AgBa4N (P21/c) by DFT (r2SCAN) -> electrons outside the atoms per formula unit 0.11
La3Mg2Pd3 (P63/mcm) by DFT (r2SCAN) -> electrons outside the atoms per formula unit 0.13
Al2Mg15La2 (R-3m) by DFT (r2SCAN) -> electrons outside the atoms per formula unit 13.32
CaMg10Ag2 (Fmmm) by DFT (r2SCAN) -> electrons outside the atoms per formula unit 3.95
In3Hf5 (P4/mmm) by DFT (r2SCAN) -> electrons outside the atoms per formula unit 0.36
PdNiSc4 (F-43m) by DFT (r2SCAN) -> electrons outside the atoms per formula unit 0.46